{"compound": "Sc6Ni5Rh", "space_group": "Cmmm", "method": "r2SCAN", "energy above hull [meV/atom]": 8, "cohesive energy [eV/atom]": 4.97, "states at Fermi level [per eV per atom]": 0.63, "unenhanced Sommerfeld coefficient [mJ/(mol K²)]": 17.9, "density [g/cm³]": 5.84}